First-principles data

When tetragonal Sn2ZrBa3O9 [P4/mmm] (+0.5% uniaxial strain along [001]) is calculated with HSE06@PBE, the calculated smallest direct gap is 3.404 eV.
When TaVO5 [P21/m] is calculated with DFT-r2SCAN, the calculated smallest direct gap is 2.040 eV.